DFT results

formula, symmetry, system, method, remark, result
HfZr3Se6Te2, P3m1, -, rVV10, -, lowest optical phonon frequency at Γ (imaginary shown as negative) 15.95 cm-1
ω-Nb, -, uniaxial [1-100] strain of -1.5%, DFT (r2SCAN), without LO-TO splitting, highest Γ-point phonon frequency 203 cm-1